First-principles data

* H1 Li1 S1 (space group Cc): TASK theoretical offset of the lowest direct gap above the band gap from the TASK meta-GGA 0.00 eV
* O4 Rh1 V1 (space group Cm): r²SCAN mean atomic volume 10 Å³ per atom
* C2 Cs1 N3 (space group Imm2): HSE06 theoretical direct band gap 5.40 eV
* Be1 C2 Zr2 (space group P6$_{3}$/mmc): r²SCAN mean atomic volume 12 Å³ per atom
* Ba1 S4 Tm2 (space group Pnma): HSE06 (remark: 4f moments left out) total magnetic moment per atom 0.0 μ_B/atom
* B6 Ta1 Ti1 V1 (space group P-6m2): r²SCAN G 249 GPa, Young's modulus E 581 GPa
* Mn1 N1 S2 Zr2 (space group P-3m1): r2SCAN+rVV10 ΔH$_{f}$ -1.6 eV/atom
* Cl1 I1 S2 Sb2 (space group Pmc2$_{1}$): HSE06+D3 total magnetic moment per atom 0.0 μ_B/atom
* C1 N1 Ta1 Ti1 (space group P4/mmm): PBEsol theoretical bandgap energy 0.0 eV
* Ga1 In1 S1 Se1 (space group P3m1), nanosheet, layer count 1: PBE+D3(BJ) cleavage energy 0.4 J/m^2
* Mo2SbP (space group P-6m2): PET-MAD-S 1.6 (machine-learned potential) Voigt–Reuss–Hill shear modulus 106.5 GPa, VRH Young's modulus 263.9 GPa, elastic constant C$_{11}$ 255.6 GPa, elastic constant C$_{12}$ 74.38 GPa, elastic constant C$_{13}$ 133.6 GPa, elastic constant C$_{33}$ 381.6 GPa
* Bi2 Se1 Te2 (space group R3m), nanosheet, layer count 1: LDA cleavage energy 0.3 J/m^2